First-principles data

r²SCAN predicts that monoclinic AuPd₂Sc₂ (C2/c) has a Sc-3d N(E_F) per eV per Sc atom of 0.75, a Pd-4d N(E_F) per eV per Pd atom of 0.14 and an Au-5d N(E_F) per eV per Au atom of 0.075. r²SCAN predicts that tetragonal Ga₄Pd₃RhSr₂ (P-4m2) has a Sr-4d N(E_F) per eV per Sr atom of 0.38, a Rh-4d N(E_F) per eV per Rh atom of 0.29, a Pd-4d N(E_F) per eV per Pd atom of 0.18, a Ga-4s N(E_F) per eV per Ga atom of 0.057 and a Ga-4p N(E_F) per eV per Ga atom of 0.48. r²SCAN gives La6PdIn3 (P21/m) a La-5d N(E_F) per eV per La atom of 0.92, a La-4f N(E_F) per eV per La atom of 0.11, a Pd-4d N(E_F) per eV per Pd atom of 0.19, an In-5s N(E_F) per eV per In atom of 0.027 and an In-5p N(E_F) per eV per In atom of 0.38. r²SCAN gives monoclinic Pt₃Pd₄Mn₂ (C2/m) a Mn-3d N(E_F) per eV per Mn atom of 0.17, a Pd-4d N(E_F) per eV per Pd atom of 0.95 and a Pt-5d N(E_F) per eV per Pt atom of 1.10. r²SCAN+rVV10 predicts that orthorhombic BiSc₃Sb₂ (Immm) has a Sc-3d N(E_F) per eV per Sc atom of 0.21, a Bi-6s N(E_F) per eV per Bi atom of 0.001, a Bi-6p N(E_F) per eV per Bi atom of 0.092, a Sb-5s N(E_F) per eV per Sb atom of 0.001 and a Sb-5p N(E_F) per eV per Sb atom of 0.076. r²SCAN predicts that tetragonal ordered Pt₃Sn₀.₅Ge₀.₅ (P4/mmm) has a Pt-5d N(E_F) per eV per Pt atom of 0.39, a Sn-5s N(E_F) per eV per Sn atom of 0.001, a Sn-5p N(E_F) per eV per Sn atom of 0.072, a Ge-4s N(E_F) per eV per Ge atom of 0.001 and a Ge-4p N(E_F) per eV per Ge atom of 0.089. r²SCAN gives tetragonal Rh₂Ca₂GeSi (P4mm) a Ca-3d N(E_F) per eV per Ca atom of 0.49, a Rh-4d N(E_F) per eV per Rh atom of 0.35, a Ge-4s N(E_F) per eV per Ge atom of 0.031, a Ge-4p N(E_F) per eV per Ge atom of 0.35 and a Si-3p N(E_F) per eV per Si atom of 0.32. r²SCAN+rVV10 predicts that rhombohedral La₈As₃TeSe₄ (R-3m) has a La-5d N(E_F) per eV per La atom of 0.55, a La-4f N(E_F) per eV per La atom of 0.10, an As-4s N(E_F) per eV per As atom of 0.001, an As-4p N(E_F) per eV per As atom of 0.060, a Te-5s N(E_F) per eV per Te atom of 0.001 and a Te-5p N(E_F) per eV per Te atom of 0.065.